Simulation summary

| Compound | Space group | Method | Result |
|---|---|---|---|
| Rh2CuSi | Fm-3m, #225 | r²SCAN | interband ε2 (0.5 eV) 15; interband ε2 (0.75 eV) 18; interband ε2 (1 eV) 23; interband ε2 (1.25 eV) 25; interband ε2 (1.5 eV) 24; interband ε2 (2 eV) 22 |
| ZrFeZn | Imma, #74 | r²SCAN | interband ε2 (0.5 eV) 56; interband ε2 (0.75 eV) 42; interband ε2 (1 eV) 34; interband ε2 (1.25 eV) 31; interband ε2 (1.5 eV) 27; interband ε2 (2 eV) 20 |
| Mg14ZnBi | P-6m2, #187 | r²SCAN | interband ε2 (3 eV) 4.3; interband ε2 (5 eV) 0.92 |
| K4NaZn3F12 | Im-3m, #229 | r²SCAN | interband ε2 (0.5 eV) 1.1; interband ε2 (0.75 eV) 0.23; interband ε2 (1 eV) 0.08; interband ε2 (1.25 eV) 0.28; interband ε2 (1.5 eV) 0.75; interband ε2 (2 eV) 0.15 |
| BaAu10In2 | Fmmm | r²SCAN | interband ε2 (3 eV) 7.3; interband ε2 (5 eV) 4.8 |
| Sr2Pb3 | P4/mbm, #127 | r²SCAN | interband ε2 (0.5 eV) 33; interband ε2 (0.75 eV) 17; interband ε2 (1 eV) 18; interband ε2 (1.25 eV) 26; interband ε2 (1.5 eV) 25; interband ε2 (2 eV) 17 |
| ScZr3Al8 | P3m1, #156 | r²SCAN | interband ε2 (0.5 eV) 56; interband ε2 (0.75 eV) 47; interband ε2 (1 eV) 43; interband ε2 (1.25 eV) 40; interband ε2 (1.5 eV) 29; interband ε2 (2 eV) 26 |
| ordered Ta0.625Nb0.375 | P4/mmm, #123 | r²SCAN | interband ε2 (0.5 eV) 14; interband ε2 (0.75 eV) 6.7; interband ε2 (1 eV) 6.9; interband ε2 (1.25 eV) 8.3; interband ε2 (1.5 eV) 8.4; interband ε2 (2 eV) 8.4 |
| BaMg4Au4 | P42/nmc, #137 | r²SCAN | interband ε2 (0.5 eV) 96; interband ε2 (0.75 eV) 59; interband ε2 (1 eV) 39; interband ε2 (1.25 eV) 27; interband ε2 (1.5 eV) 23; interband ε2 (2 eV) 13 |
| Ba2PdGa7 | P-4m2, #115 | r²SCAN | interband ε2 (3 eV) 14; interband ε2 (5 eV) 7.1 |
| DyNiSn | P-62m, #189 | r²SCAN | interband ε2 (0.5 eV) 13; interband ε2 (0.75 eV) 9.2; interband ε2 (1 eV) 23; interband ε2 (1.25 eV) 41; interband ε2 (1.5 eV) 34; interband ε2 (2 eV) 22 |
| MgPt2Zn | Cmmm | r²SCAN | interband ε2 (0.5 eV) 11; interband ε2 (0.75 eV) 9.3; interband ε2 (1 eV) 11; interband ε2 (1.25 eV) 16; interband ε2 (1.5 eV) 19; interband ε2 (2 eV) 15 |
| Mg2NbPt3 | P4/mmm, #123 | r²SCAN | interband ε2 (3 eV) 14; interband ε2 (5 eV) 7.6 |
| ZrRh3Al2 | P4/mmm, #123 | r²SCAN | interband ε2 (3 eV) 13; interband ε2 (5 eV) 9.0 |
| LaScSn | P4/nmm, #129 | r²SCAN | interband ε2 (3 eV) 12; interband ε2 (5 eV) 7.8 |
| YCo2Al | Pmma, #51 | r²SCAN | interband ε2 (3 eV) 15; interband ε2 (5 eV) 6.6 |
| ZrPdAs | P-62m, #189 | r²SCAN | interband ε2 (3 eV) 15; interband ε2 (5 eV) 8.7 |
| TaNb2Ge6 | C222, #21 | r²SCAN | interband ε2 (0.5 eV) 37; interband ε2 (0.75 eV) 25; interband ε2 (1 eV) 29; interband ε2 (1.25 eV) 22; interband ε2 (1.5 eV) 19; interband ε2 (2 eV) 36 |
| Ir3Pt | R-3m, #166 | r²SCAN | interband ε2 (3 eV) 16; interband ε2 (5 eV) 5.8 |
| IrPdAl2 | Fm-3m, #225 | r²SCAN | interband ε2 (0.5 eV) 29; interband ε2 (0.75 eV) 30; interband ε2 (1 eV) 12; interband ε2 (1.25 eV) 7.6; interband ε2 (1.5 eV) 7.2; interband ε2 (2 eV) 6.2 |
| Tl3WO7 | Cmcm, #63 | r²SCAN | interband ε2 (3 eV) 3.1; interband ε2 (5 eV) 7.3 |
| CuAu-type NaBi | - | r²SCAN+rVV10 | interband ε2 (0.5 eV) 6.6; interband ε2 (0.75 eV) 1.8; interband ε2 (1 eV) 0.77; interband ε2 (1.25 eV) 0.45; interband ε2 (1.5 eV) 0.36; interband ε2 (2 eV) 0.41 |
| La3Pd3Au2 | P-62m, #189 | r²SCAN | interband ε2 (3 eV) 12; interband ε2 (5 eV) 8.1 |
| Sc3AgGa12 | P4/mmm, #123 | r²SCAN | interband ε2 (3 eV) 13; interband ε2 (5 eV) 7.2 |